MgInO(PO4) (Pnma) was studied in r²SCAN+rVV10, where its density equals 4.39 g/cm³, its energy above competing phases equals 25 meV/atom and its cohesive energy equals 5.30 eV/atom.